Calculated properties

[r2SCAN meta-GGA] RuPtGe₂Si₂ (R-3m, No. 166): density = 8.400 g/cm^3, mean nearest-neighbour (NN) spacing = 2.508 Å, lattice parameter along the a axis = 4.052 Å, c-axis lattice parameter = 20.75 Å, mean Pt-site bond distance (CN = 8) = 2.536 Å
[HSE06 hybrid DFT] ordered MgSe₀.₂S₀.₈ (I4/mmm, No. 139), native selenium interstitial: ε(+2/+1) − Ev = 0.28 eV, Ec − ε(+2/+1) = 3.24 eV, ε(+1/0) − Ev = 0.78 eV, Ec − ε(+1/0) = 2.73 eV
[r2SCAN meta-GGA] LaRhGe2 (Cmcm): thermal pressure slope ∂Pth/∂T along a at 300 K = 3.2 MPa/K, thermal pressure coefficient along the b axis at 300 K = 3.1 MPa/K, thermal pressure coefficient along the c axis at 300 K = 3.1 MPa/K
[r2SCAN meta-GGA] BaY₂ZnO₅ (Pnma, No. 62): average linear TEC at T = 1000 K = 12.6 ppm/°C, average linear TEC at T = 1300 K = 12.7 ppm/°C
[r2SCAN meta-GGA] CaZn₂GaGe (Imm2, No. 44): Ca 3d projected DOS at the Fermi level (states/eV per Ca atom) = 0.21, Zn 3d projected DOS at the Fermi level (states/eV per Zn atom) = 0.008, Ga 4s projected DOS at the Fermi level (states/eV per Ga atom) = 0.049, Ga 4p projected DOS at the Fermi level (states/eV per Ga atom) = 0.19, Ge 4s projected DOS at the Fermi level (states/eV per Ge atom) = 0.014, Ge 4p projected DOS at the Fermi level (states/eV per Ge atom) = 0.17
[r2SCAN + spin-orbit coupling] SrLa₂Ta₂N₆ (I4/mmm, No. 139), conduction-band electrons (remark: The undoped crystal's own electrons and holes change the coefficient by 10 μV/K or more up to 10¹⁹ per cm³ at 600 K and up to 10²⁰ at 900 K, and the second set's often at heavier doping and lower temperature too. Those values hang on the gap, and on giving electrons and holes the same relaxation time. r2SCAN usually makes a gap too narrow. HSE06 gives these bands a gap of 0.84 eV): Seebeck coefficient at 300 K and a carrier concentration of 1e+18 cm⁻³ = -477 μV/K, Seebeck coefficient at 300 K and a carrier concentration of 1e+19 cm⁻³ = -288 μV/K, Seebeck coefficient at 300 K and a carrier concentration of 1e+20 cm⁻³ = -143 μV/K, Seebeck coefficient at 300 K and a carrier concentration of 1e+21 cm⁻³ = -32 μV/K
[DFT (PBEsol)] WRh (Pmma, No. 51): electronic density of states near the Fermi level (within about 0.2 eV) = 0.726 states/eV per atom, Fermi-surface average of vF = 5.077 10⁵ m/s, shear modulus (VRH average) = 162.9 GPa, modulus of elasticity (Hill average) = 417.8 GPa, direction-averaged Drude plasma frequency = 6.768 eV, ρ × λ (directional average) = 6.710 10⁻¹⁶ Ω m²
[r2SCAN meta-GGA] SrAl₂O₄ (strontium monoaluminate) (Fd-3m, No. 227): magnetization M = 0.00 μB/atom
[r2SCAN+U and HSE06] CaSnVO₅ (C2/c, No. 15) (remark: has imaginary modes): low-frequency dielectric constant = 22.8
[r2SCAN+rVV10] La4P3Te (P63/mmc) (remark: metallic, and in good metals electrons carry most of the heat): ratio of bulk modulus to shear modulus = 1.76, longitudinal elastic wave velocity (vl) = 4.83 km/s, transverse sound velocity = 2.75 km/s, average elastic wave velocity vm = 3.05 km/s, TD = 295 K, minimum phonon thermal conductivity = 0.61 W/(m·K)
[HSE06 hybrid DFT] Eu2MgGa3 (Cm): density = 6.05 g/cm^3, decomposition energy ΔEd (compound minus competing phases) = 15 meV/atom
[r2SCAN+rVV10] ordered NiTe₀.₅S₀.₅ (Pmmn, No. 59): density = 7.02 g/cm^3, decomposition energy ΔEd (compound minus competing phases) = 93 meV/atom, cohesive energy per atom = 4.13 eV/atom, total DOS at the Fermi energy = 0.08 per eV per atom
[r2SCAN meta-GGA] SrCa2WN4 (Pbca), at 600 K: intragranular κ_lat along the a axis (grain size 100 nm) = 1.2 W/(m·K), lattice thermal conductivity κL of an individual 100 nm crystallite along the b axis = 1.0 W/(m·K), lattice contribution to the thermal conductivity along c within one grain of size 100 nm = 1.2 W/(m·K)
[r2SCAN + spin-orbit coupling] NdPt₃B (P4mm, No. 99), hole carriers (remark: The undoped crystal's own electrons and holes change the coefficient by 10 μV/K or more up to 10²¹ per cm³ at 300 K, up to 10²¹ at 600 K and up to 10²¹ at 900 K, and the second set's often at heavier doping and lower temperature too. Those values, of which some even have their sign reversed, hang on the overlap, and on giving electrons and holes the same relaxation time. r2SCAN can close a real gap. In the DFT code and without spin-orbit coupling, HSE06 gives these bands no gap): Seebeck coefficient at 600 K and a carrier concentration of 1e+18 cm⁻³ = -4 μV/K, Seebeck coefficient at 600 K and a carrier concentration of 1e+19 cm⁻³ = -4 μV/K, Seebeck coefficient at 600 K and a carrier concentration of 1e+20 cm⁻³ = -3 μV/K, Seebeck coefficient at 600 K and a carrier concentration of 1e+21 cm⁻³ = 1 μV/K
[r2SCAN meta-GGA] SrNbWTe₅ (Pm, No. 6): largest atom-resolved magnetic moment = 0.46 Bohr magnetons, Js = 0.01 T, magnitude of the spin polarization at the Fermi level = 18 %, FM stabilisation energy against the most favourable competing order = 5 meV per magnetic atom
[r2SCAN meta-GGA] SrCaZnAs2 (Cmc21): hole polaron binding energy (Fröhlich model) = 20 meV, Fröhlich polaron binding energy Ep (electron) = 18 meV
[r2SCAN shifted to the HSE06 gap] Cs₂MgH₄ (Pnma, No. 62): energy at which direct absorption first reaches 1 per micrometre = 4.91 eV, calculated onset–gap separation (E_onset − E_gap) = 0.05 eV, energy at which direct absorption first reaches 10 per micrometre = 5.11 eV, α at 589 nm (direct transitions only) = 0.00 per μm, ideal solar cell efficiency for a 0.5 μm thick absorber with direct absorption only = 0.0 %
[r2SCAN+rVV10] NbO (110) [Pm-3m]/CuGaSe₂ (101) [I-42d]: shortest interatomic distance across the interface = 2.50 Å, dipole potential step across the interface = -2.06 eV
[r2SCAN+U] Cs₂LaPu₃O₁₂ (C2/m, No. 12): Pu 6d PDOS per atom integrated over occupied states = 1.6, DOS-weighted average of E − E_VBM over occupied Pu 6d states = -3.49 eV, Pu 5f PDOS per atom integrated over occupied states = 4.7, DOS-weighted average of E − E_VBM over occupied Pu 5f states = -1.97 eV, O 2p PDOS per atom integrated over occupied states = 4.5, DOS-weighted average of E − E_VBM over occupied O 2p states = -2.44 eV
[r2SCAN meta-GGA] WMo3 (C2/m): C11 = 470 GPa, C12 = 171 GPa, C13 = 211 GPa, C22 = 510 GPa, C23 = 173 GPa, C33 = 470 GPa
[r2SCAN meta-GGA] Fe₂CuGa (I4/mmm, No. 139): Fe 3d projected DOS at the Fermi level (states/eV per Fe atom) = 0.44, Cu 3d projected DOS at the Fermi level (states/eV per Cu atom) = 0.087, Ga 4s projected DOS at the Fermi level (states/eV per Ga atom) = 0.038, Ga 4p projected DOS at the Fermi level (states/eV per Ga atom) = 0.23
[r2SCAN meta-GGA] Ba₂BiH (P4/nmm, No. 129): bulk modulus B0 = 30 GPa
[r2SCAN with HSE06 band edges] Zn4P6N12S (I-43m), interstitial N, in equilibrium with the phases into which the crystal would decompose (remark: further charges may be stable): formation energy in the +1 charge state with the Fermi level at the valence band maximum = 2.71 eV, formation energy in the 0 charge state with the Fermi level at the valence band maximum = 4.51 eV, formation energy in the -1 charge state with the Fermi level at the valence band maximum = 7.66 eV, formation energy in the -2 charge state with the Fermi level at the valence band maximum = 13.49 eV, formation energy in the -3 charge state with the Fermi level at the valence band maximum = 18.10 eV
[r2SCAN+rVV10] alacranite (As₈S₉) (P2/c, No. 13): density = 3.45 g/cm^3, decomposition energy ΔEd (compound minus competing phases) = 5 meV/atom, cohesive energy per atom = 3.23 eV/atom [lab value: density = 3.43 g/cm³ (alacranite, directly measured)]
[r2SCAN meta-GGA] NpO(AsO₄) (C2/c, No. 15): E_above_hull = 0.0 meV/atom, cohesive energy per atom = 5.35 eV/atom, density = 5.79 g/cm^3, formation energy E_f calculated with spin–orbit coupling (SOC) = -2.311 eV/atom
[r2SCAN with HSE06 band edges] BaZn₂Si₂O₇ (Cmcm, No. 63), interstitial hydrogen, in the growth that favours it most: formation energy with the Fermi level at midgap = 0.67 eV
[HSE06 hybrid DFT] Cs6SI2Cl2 (C2/m): calculated electronic band gap = 2.72 eV
[HSE06 + spin-orbit coupling] MgMoN₂ (P6₃/mmc, No. 194), hole carriers: Seebeck coefficient at 300 K and a carrier concentration of 1e+18 cm⁻³ = 396 μV/K, Seebeck coefficient at 300 K and a carrier concentration of 1e+19 cm⁻³ = 206 μV/K, Seebeck coefficient at 300 K and a carrier concentration of 1e+20 cm⁻³ = 69 μV/K
[HSE06 hybrid DFT] AgCuVO₄ (Pnma, No. 62): calculated electronic band gap = 2.98 eV
[AFQMC on cohesion (with the RPA's size correction)] Sr2CaF6 (I4/mmm): cohesive energy from auxiliary-field quantum Monte Carlo = 5.353 eV/atom, fraction of the cohesive energy due to electron correlation = 23 %
[r2SCAN meta-GGA] Ra₂AmIrO₆ (Fm-3m, No. 225): magnetization M = 0.40 μB/atom
[vdW-DF] InNbF₆ (Fm-3m, No. 225): electron effective mass = 4.10 mₑ